1. perovskite yttrium chromite, temperature: 600: hybrid DFT (HSE06) 4ph share of the total scattering rate of heat-carrying phonons at 600 K (HSE06 phonon BTE) 11.3 %, phonon mean-free-path at a normalised accumulated thermal conductivity of 0.5 at 600 K (Peierls–Boltzmann equation, HSE06) 27.4 nm